DFT results

| Compound | Space group | Functional | Average volume per atom [Å^3/atom] |
|---|---|---|---|
| PrCo5P3 | Pnma | r²SCAN | 13 |